First-principles data

We ran py-sc-fermi, on r²SCAN's energies with HSE06's band edges on Bi4Ti3O12 (Pc) (put: donor, on: anion, density: saturated, kelvin: 300, level: hse06-edges) and found that its log10 of the free electrons per cm³ at 300 K is 6.5, its log10 of the dissolved donor atoms per cm³ is 20.3 and its Fermi level at 300 K, below the conduction-band bottom is 0.79 eV.